Be15AlSi16As32 (I-4) was studied in DFT-r2SCAN, where its cell volume (128 atoms) equals 2444 Å³. Mn8Al7Si9 (P4mm) was studied in DFT-r2SCAN, where its cell volume (Z = 1) equals 283.9 Å³. WTaAl$_{2}$ (Cmmm) was studied in DFT-PBEsol, where its cell volume equals 125.9 Å³ and its number of atoms in the cell equals 8. Within vdW-DF-cx, ZrTe (P6$_{3}$mc) is found to have a cell volume of 111.5 Å³ and a number of atoms in the cell of 4.